DFT results

Calculations on Sc3CrC4 (Immm) with r²SCAN yield a volume of the unit cell (16 atoms) of 183.4 Å³.

With r²SCAN, we obtain for AgAuCd2 (Fm-3m) a volume of the unit cell of 299.5 Å³ and a number of atoms in the cell of 16.

With PBE+D3, we obtain for δ-molybdenum mononitride (P6₃mc) a volume of the unit cell of 158.2 Å³ and a number of atoms in the cell of 16.

Calculations on AlTaO4 (Pbcn) with GGA-PBEsol yield a volume of the unit cell of 241.0 Å³, a number of formula units Z of 4 and a volume per atom of 10.04 Å³.

With r²SCAN, we obtain for Ba₅Pt₂O₉(O₂) (C2/c) a volume of the unit cell of 1124 Å³, a number of formula units Z of 4 and a volume per atom of 15.61 Å³.

Calculations on PtSe2 (P-3m1) with r2SCAN-L yield a volume of the unit cell of 69.81 Å³, a number of formula units Z of 1 and a volume per atom of 23.27 Å³.

With r²SCAN, we obtain for VRhPt (Amm2) a volume of the unit cell (Z = 4) of 168.4 Å³.

With r2SCAN+rVV10, we obtain for strontium amide (P2₁/c) a volume of the unit cell (28 atoms) of 315.6 Å³.

Calculations on Na3NbS2Se2 (Fmm2) with r2SCAN+rVV10 yield a volume of the unit cell of 765.9 Å³, a number of atoms in the cell of 32 and a volume per atom of 23.93 Å³.

Calculations on WC-type vanadium monocarbide with SCAN yield a volume of the unit cell (2 atoms) of 18.42 Å³ and a volume per atom of 9.210 Å³.

Calculations on ScSb₃Se₆ (P2₁/m) with r2SCAN+rVV10 yield a volume of the unit cell of 534.0 Å³, a number of formula units Z of 2 and a volume per atom of 26.70 Å³.

With GGA-PBE, we obtain for Sm₅Tl₃ (I4/mcm) a volume of the unit cell of 968.6 Å³ and a number of atoms in the cell of 32.

Calculations on Ag₂TiTe₃ (Cmc2₁) with SevenNet-0 (machine-learned potential) yield a volume of the unit cell (Z = 4) of 783.5 Å³.

With optB86b-vdW, we obtain for Ni2MnIn (Fm-3m) a volume of the unit cell of 216.5 Å³, a number of atoms in the cell of 16 and a volume per atom of 13.53 Å³.

Calculations on calcite CaCO3 (R-3c) with r²SCAN yield a volume of the unit cell (hexagonal axes) of 367.8 Å³ and a number of formula units Z of 6.

Calculations on VMoIrAu (Pmmm) with r2SCAN+SOC yield a volume of the unit cell of 59.01 Å³, a number of atoms in the cell of 4 and a volume per atom of 14.75 Å³.